DFT results

GGA-PBE predicts that hexagonal GeHf (space group P6₃/mmc) has a unit cell volume of 84.33 Å³, a number of formula units Z of 2 and a volume per atom of 21.08 Å³.
r2SCAN+U predicts that Fe2Ge3O8 (space group C2/m) has a unit cell volume (Z = 2) of 275.9 Å³.
HSE gives tetragonal CdGeIn₂P₄ (space group I4̄2m) a unit cell volume of 385.1 Å³, a number of atoms in the cell of 16 and a volume per atom of 24.07 Å³.
r²SCAN predicts that rhombohedral CrGeSTe (space group R3̄m) (remark: doubtful: it relaxed to a cell whose proportions differ from the given one's by over 8%) has a unit cell volume (hexagonal axes) of 535.8 Å³ and a number of atoms in the cell of 24.
r2SCAN+rVV10 predicts that trigonal AlLaSiTe (space group P3̄m1) has a unit cell volume (8 atoms) of 228.9 Å³ and a volume per atom of 28.61 Å³.
r2SCAN+rVV10 gives orthorhombic Ba₂O₇Ta₂ (space group Immm) a unit cell volume (Z = 4) of 647.7 Å³.
GGA-PBE predicts that monoclinic O₈Si₃Zr (space group P2/m) has a unit cell volume (Z = 1) of 110.9 Å³.
r²SCAN gives cubic Pd₂ScZr (space group Fm3̄m) a unit cell volume (16 atoms) of 292.5 Å³ and a volume per atom of 18.28 Å³.